First-principles data

NaBa₃O₂ [P2₁/m] by linear response in r²SCAN (remark: relaxed again into space group Cmcm) => electron-phonon coupling λ 0.30
Zr3TiN4 [I4/mmm], spin-orbit: if heavy by linear response in r²SCAN => electron-phonon coupling λ 1.09